Crystal	Symmetry	Functional	Bulk modulus [GPa]
Ga2Ge2O7	Fd-3m	DFT-PBEsol	218